According to r2SCAN meta-GGA, LaMgPdCu in No. 160 has a permittivity at 633 nm (ε1) of -6.1 and a permittivity at 633 nm (ε2) of 12.

According to r2SCAN meta-GGA, Nb3Co8Pt in P3m1 (at 12 GPa) has a magnetic moment of 1.03 μB/atom.

According to DD-RSH-CAM, Li at the Zn position (Li_{Zn}) in minrecordite (CaZn(CO3)2) (remark: further charges may be stable) has a transition level above valence band (0/-1) of 2.17 eV and a transition level below conduction band (0/-1) of 6.80 eV.

According to r2SCAN meta-GGA, AgZnAl14 in No. 38 has a resistivity times mean free path along worst axis of 9.59 ×10⁻¹⁶ Ω m².

At the r2SCAN meta-GGA level, CaPdSi2 in Immm shows a unscreened plasma energy of free electrons of 3.51 eV, a least unscreened plasma energy over polarisations of 2.15 eV, a lowest plasmon of 15.08 eV, a sunlight absorbed by an opaque piece of 45 %, a daylight through a 10 nm film of 29 % and a width of hyperbolic range of 0.00 eV.

At the r2SCAN meta-GGA level, Rh2ZnB2 in I4/mmm shows an interband ε2 (3 eV) of 18 and an interband ε2 (5 eV) of 10.

At the HISS+SOC level, GeSb2Se4 in No. 166 (under 1 GPa) shows a theoretical band gap of 0.30 eV.

According to r2SCAN+rVV10, the (100) surface of Bi2OS2 in C2/m (ending in S over Bi, from the bulk band edges) has a surface ionization energy of 5.42 eV.